Calculated properties

Q: What does PET-OMat-S (machine-learned potential) give for GdTeSe2O in P4/nmm (+3.6% shear strain between [100] and [001])?
A: The lowest optical phonon at the zone centre (negative if imaginary) is 33.79 cm⁻¹.

Task: estimate the WC result for L12 TiCo3 ((110) in-plane biaxial strain of +3%, no out-of-plane cell relaxation).
Answer: density of states within about 0.2 eV of the Fermi level 1.161 states/eV per atom, mean Fermi velocity 2.333 10⁵ m/s, spin polarisation near the Fermi level -74.66 % and largest spin moment on one atom 1.146 μB

Task: estimate the HSE06+SOC result for holes in Zn2SiO5 in Imm2 (remark: The holes are so heavy that they may hop rather than move in bands, which the calculation assumes).
Answer: Seebeck coefficient at 300 K (doping 1e+18 per cm³) 776 μV/K, Seebeck coefficient at 300 K (doping 1e+19 per cm³) 577 μV/K, Seebeck coefficient at 300 K (doping 1e+20 per cm³) 378 μV/K and Seebeck coefficient at 300 K (doping 1e+21 per cm³) 178 μV/K

Q: What does r2SCAN meta-GGA give for Mg6Rh2Au in P-3m1?
A: The permittivity at 633 nm (ε1) is -3.2 and the permittivity at 633 nm (ε2) is 14.

Q: What does r²SCAN+U give for Na2Co2TeO6 in C2/m?
A: The field gradient Vzz (Na) is -0.84 ×10²¹ V/m², the field gradient's asymmetry (Na) is 0.66, the quadrupole coupling size (Na) is 2.12 MHz, the highest NQR line (Na) is 1.13 MHz, the field gradient Vzz (Co) is 10.6 ×10²¹ V/m² and the field gradient's asymmetry (Co) is 0.03.

Q: What does DFT-LDA give for tetragonal YLF in No. 123?
A: The energy of formation is -3.9 eV/atom.

Task: estimate the r2SCAN meta-GGA result for orthorhombic Nd3Co3Ga intermetallic in No. 63.
Answer: bulk modulus 70 GPa

Q: What does r²SCAN+rVV10 give for monoclinic C5H9N3 in No. 14?
A: The bulk modulus is 16 GPa.

Q: What does DFT-LDA give for triclinic C32H26N2O4 in No. 2?
A: The computed smallest direct gap is 0.795 eV.

Task: estimate the r2SCAN meta-GGA result for orthorhombic CuAlTeS in No. 24.
Answer: strongest Raman line 261 cm-1, strongest Raman line percent of area 53, strongest Raman line efficiency 3000 ×10⁻⁹ per cm per sr, total Raman efficiency 5700 ×10⁻⁹ per cm per sr and mean electronic permittivity 7.40

Task: estimate the r2SCAN meta-GGA result for tetragonal MnRuSn4 intermetallic in No. 97.
Answer: sizes of spin moments (with spin-orbit coupling, Mn) 3.55 μB and sizes of spin moments (with spin-orbit coupling, Ru) 0.37 μB

Q: What does r²SCAN shifted to the HSE06 gap give for Li8TaNb7O24 in R3?
A: The refractive index at long wavelengths is 2.16, the electronic permittivity is 4.65, the refractive index at 589 nm is 2.22, the birefringence at long wavelengths is 0.086, the birefringence at 589 nm is 0.094 and the Abbe number is 26.

Q: What does r²SCAN+U give for rhombohedral Ni2(OH)3Cl in No. 166?
A: The site moments (O) is 0.05 μB and the site moments (Cl) is 0.09 μB.

Task: estimate the r2SCAN meta-GGA result for LiZrIrPb in F-43m.
Answer: energy of formation -0.6 eV/atom

Task: estimate the r2SCAN meta-GGA result for monoclinic Ag5TeO6 in No. 12.
Answer: electrons per atom (filled shells, O 2p) 5.0 and band centre from the Fermi level (filled shells, O 2p) -3.88 eV

Task: estimate the r²SCAN+rVV10 result for non-crystalline Ge20Ag11Se47S22 (remark: a learned potential made the glass).
Answer: density 4.375 g/cm³, Young's modulus 19.461 GPa, mean coordination 2.913, mean bond length 2.428 Å and formation energy -0.111 eV/atom